Calculated properties

Crystal; Space group; Method; Remark; Result
Co2TiSi; Fm-3m; revPBE+D3; -; "conventional cell volume (Z = 4) 180.3 Å³; volume per atom 11.27 Å³"
FPTa; Cmmm, #65; MACE-MPA-0 (machine-learned potential); doubtful: it relaxed to a cell whose proportions differ from the given one's by over 8%; conventional cell volume (12 atoms) 196.5 Å³